WMnPt6 intermetallic in P4/mmm, No. 123; r2SCAN; magnetic moment 0.00 μB/atom
gold rhodium sulfide (AuRh2S4) in P2/m, No. 10; r2SCAN+rVV10 (remark: the magnetic order is undecided); magnetic moment 0.00 μB/atom
rubidium holmium sulfide (RbHoS2) in R-3m, No. 166; r2SCAN (remark: not the ground state); magnetic moment 1.00 μB/atom
MoCr intermetallic in Cmmm, No. 65, (010)-oriented surface, film thickness 6.4 Å; optB86b-vdW; magnetic moment 0.21 μB/atom
AlB2-type CrB2 in P6/mmm; B3LYP; magnetic moment 0.77 μB/atom
CmAs in Fm-3m, No. 225, (001)-oriented surface, film thickness 8.7 Å; LDA; magnetic moment 3.49 μB/atom
NbNi intermetallic in R-3m, No. 166; r2SCAN; magnetic moment 0.13 μB/atom
MnO4Se in Cmcm, No. 63, -2.25% (001) biaxial strain, out-of-plane dimension fixed; r2SCAN; magnetic moment 0.83 μB/atom